Simulation summary

According to the study of a defect (r²SCAN+rVV10, along one configuration coordinate), a tellurium-on-iodine substitution (Te<sub>I</sub>) in AgAlI<sub>4</sub> (P-42c) has a width of the acceptor-related luminescence band at room temperature of 0.38 eV and a defect electron-phonon coupling strength (Huang-Rhys S) of 18.2.
According to the study of a defect (r²SCAN+rVV10, along one configuration coordinate), Rb on Sr's site in Sr3Se2Br2 (R-3m) has a width of the acceptor-related luminescence band at room temperature of 0.40 eV and a defect electron-phonon coupling strength (Huang-Rhys S) of 31.2.